Calculations on Mo3 S2 Se3 Te1 in Cm with r2SCAN+D3(BJ) yield a volume of the unit cell (Z = 2) of 366.0 Å³.

With DFT (r2SCAN), we obtain for LiAsSe2 in C2/m a cell volume (Z = 4) of 360.7 Å³ and a volume per atom of 22.54 Å³.

With optB88-vdW, we obtain for Cd2TeSe in P-4m2 a cell volume (4 atoms) of 132.7 Å³ and a volume per atom of 33.18 Å³.

Calculations on Cr1 H4 Na1 in R3 with DFT (r2SCAN) yield a unit cell volume (hexagonal axes) of 684.2 Å³ and a number of atoms in the cell of 54.

With BLYP, we obtain for Hf1 Pd1 Zr2 in P4/mmm a cell volume V of 85.75 Å³, a number of formula units Z of 1 and a volume per atom of 21.44 Å³.

With DFT-PBEsol, we obtain for Pb1 Pd7 in Fm-3m a cell volume (32 atoms) of 494.9 Å³ and a volume per atom of 15.46 Å³.

Calculations on Se3 Sn1 in P1 with r2SCAN+rVV10 yield a conventional cell volume (Z = 18) of 1907 Å³.

With PBEsol+D3, we obtain for C4H6N4O4 in R-3 a unit cell volume (hexagonal axes, 324 atoms) of 2729 Å³.

Calculations on Ca3 N1 Sb1 in Pm-3m with hybrid DFT (HSE06) yield a unit cell volume (5 atoms) of 113.9 Å³.

Calculations on As1 Se3 Sr1 in P2_1/c with r2SCAN+rVV10 yield a cell volume (20 atoms) of 556.8 Å³.

Calculations on Be1 Te1 in Fm-3m with DFT-PBE yield a volume of the conventional unit cell of 150.5 Å³, a number of formula units Z of 4 and a volume per atom of 18.81 Å³.

With hybrid DFT (HSE06), we obtain for Li2 O4 W1 in Fmm2 a unit-cell volume of 298.8 Å³, a number of atoms in the cell of 28 and a volume per atom of 10.67 Å³.

Calculations on Ca1 Ge1 Sn3 Te5 in Cm with r2SCAN+rVV10 yield a cell volume V (Z = 2) of 619.6 Å³.

Calculations on Cu2 Ta3 in I4/mmm with EAM (force field) yield a unit cell volume of 157.7 Å³ and a number of atoms in the cell of 10.

With PET-OMAD-S (machine-learned potential), we obtain for Al3 Cu1 Pt1 in P3m1 a unit cell volume (Z = 1) of 76.53 Å³ and a volume per atom of 15.31 Å³.

With DFT (r2SCAN), we obtain for Au1 Rb1 S2 in P4/mbm a volume of the conventional unit cell (Z = 2) of 214.6 Å³.